DFT results

At the r²SCAN level, Li3Dy2HoSe6 (C2/m, no. 12) (remark: 4f levels left out) shows an energy above the convex hull of 0.0 meV atom⁻¹ and a density ρ of 5.92 g cm⁻³.